Simulation summary

NaPbFe2O6 (space group Fm-3m), double counting: following, kelvin: 600 / PBEsol+DMFT at 600 K, paramagnetic / band gap of the paramagnetic state from DMFT 0.0 eV / largest screened local moment along one axis from paramagnetic DMFT 3.3 μB / max. local √⟨m_z²⟩ (DMFT) 3.51 μB
BaHfP2 (space group No. 166) / r²SCAN / enthalpy of formation -1.32 eV atom⁻¹
WC-type molybdenum monophosphide, -0.5% uniaxial strain along [11-20] / PBEsol / density of states within about 0.2 eV of the Fermi energy 0.380 states/eV per atom / ⟨v_F⟩ 6.365 10⁵ m/s / direction-averaged Drude plasma frequency 5.581 eV / orientation-averaged ρλ product 11.03 10⁻¹⁶ Ω m² / strain energy E_s 0.307 meV per atom / uniaxial normal stress (compression negative) -1.467 GPa
SiHI (space group No. 11) / r2SCAN+D4 / calculated electronic band gap 1.65 eV
B2 common salt / r2SCAN0 / calculated E_g^dir 7.22 eV / density ρ 2.35 g/cm^3 / decomposition energy (negative if stable) 163 meV per atom [expt.: NaCl (Fm-3m): band gap = 9.0 eV (approximate value); NaCl (face-centred cubic, Fm-3m): density = 2.16 g/cm³]
Gd2GeBr2 (space group P-3m1) / r2SCAN+rVV10 / density ρ 6.16 g/cm^3 / decomposition energy (negative if stable) -68 meV per atom / E_coh 4.76 eV atom⁻¹
Po3TeO9 (space group No. 148) / r2SCAN+rVV10 / calculated electronic band gap 3.03 eV
Zr7Sn (space group P-6m2) / r²SCAN / V/N 22.9 A^3/atom
Ti2FeCo2Sb2 (space group No. 115) / r2SCAN+rVV10 / density ρ 8.08 g/cm^3 / decomposition energy (negative if stable) 195 meV per atom / E_coh 4.71 eV atom⁻¹ / DOS at the Fermi level 0.24 per eV per atom
tritin tetraoxide (space group No. 12) / optB86b-vdW / density ρ 6.01 g/cm^3 / decomposition energy (negative if stable) 57 meV per atom
Mg5In (space group No. 164) / r²SCAN / enthalpy of formation -0.02 eV atom⁻¹
Ge2VBiS5 (space group No. 156), at 1.5 GPa / rVV10 / largest single-site spin moment (m_max) 1.801 μB